formula	symmetry	system	functional	remark	formation energy [eV/atom]
TiPoO<sub>4</sub>	Pc, No. 7	-	r2SCANh	-	-2.17
GaNaFr<sub>2</sub>F<sub>6</sub>	Fm-3m, No. 225	-	PBEsol	-	-2.77
Al<sub>2</sub>Zn<sub>9</sub>La	I4<sub>1</sub>/amd, No. 141	-	r2SCAN	-	-0.23
Mg3MnFe4Mo4O16	P2	-	r2SCAN+U	-	-2.11
Hg<sub>4</sub>MgTe<sub>5</sub>	I-4m2, No. 119	-	r2SCAN	-	-0.37
NdCrO3	Pnma	-	r2SCAN+U	-	-3.16
CdZnCl<sub>4</sub>	P222<sub>1</sub>, No. 17	-	PET-MAD-S 1.6 (machine-learned potential)	-	-1.34
NpTl<sub>2</sub>O<sub>2</sub>F<sub>4</sub>	C2/m, No. 12	-	r2SCAN	-	-2.71
HfSrP<sub>2</sub>O<sub>8</sub>	C2/m, No. 12	-	SOGGA	doubtful: it includes the strain energy of another functional's geometry	-2.91
UCrCsO<sub>6</sub>	P2<sub>1</sub>/c, No. 14	-	r2SCAN+U	-	-2.63
KTmS2	R-3m	-	r2SCAN+rVV10	-	-2.21
RuMgO<sub>4</sub>	P2<sub>1</sub>/c, No. 14	-	PBEsol	-	-1.48
CuZrLa<sub>2</sub>	Cmmm, No. 65	-	r2SCAN	-	-0.01
ZnAg<sub>2</sub>Cl<sub>4</sub>	I-4, No. 82	-	LDA	-	-0.86
RhPt3B4	C222	-	AM05	doubtful: it includes the strain energy of another functional's geometry	-0.10
CuAuLi<sub>2</sub>Te<sub>2</sub>	P-6m2, No. 187	-	MACE-MPA-0 (machine-learned potential)	-	-0.43
Fe<sub>5</sub>W<sub>3</sub>	P4/mmm, No. 123	-	r2SCAN-L	-	0.10
PdNiCo<sub>2</sub>Zr<sub>2</sub>	C2/m, No. 12	-	PBEsol	-	-0.40
Ir<sub>8</sub>W	I4/mmm, No. 139	-	r2SCAN	-	-0.17
AlPd<sub>6</sub>Hf	Cmmm, No. 65	Cmmm-type ordering	PET-MAD-S 1.6 (machine-learned potential)	-	-0.76
orthorhombic perovskite GaLaO<sub>3</sub>	-	-	PBE	-	-2.65
CdHg<sub>4</sub>S<sub>5</sub>	I-4m2, No. 119	-	r2SCAN+rVV10	-	-0.32
LaK<sub>3</sub>F<sub>7</sub>	Cm, No. 8	-	r2SCAN	-	-3.20
AlZn<sub>8</sub>Cu<sub>15</sub>PbSi<sub>7</sub>Te<sub>32</sub>	P1, No. 1	-	HSEsol	-	-0.28
NiAgFe	I4mm, No. 107	-	PBEsol	-	0.21
Co8Fe4AlSi3	Pm-3m	-	r2SCAN-L	-	-0.37
Zn<sub>3</sub>Ca<sub>2</sub>	Cmcm, No. 63	-	r2SCAN	-	-0.27
Ti4NiZn3	P4/mmm	-	r2SCAN	-	-0.26
LaRh3Al2	P6/mmm	-	r2SCAN	-	-0.96
PtPd<sub>3</sub>Ti<sub>4</sub>Ge<sub>4</sub>	P-43m, No. 215	-	PBEsol	-	-0.72
NiNbAs<sub>2</sub>	Pnma, No. 62	-	r2SCAN	-	-0.55
SrNiPtSn2	P4/nmm	-	PET-OMat-S (machine-learned potential)	-	-0.60